Simulation summary

| compound | space group | functional | cell volume per atom [Å^3/atom] |
|---|---|---|---|
| tungsten palladium silicide WPdSi | F-43m, no. 216 | r2SCAN | 16.8 |